Calculated properties

## PbAs2O6 (space group P-31m), N on O's site
r²SCAN with HSE06 band edges results
emission FWHM at 300 K for electron capture in charge state 0: 0.69 eV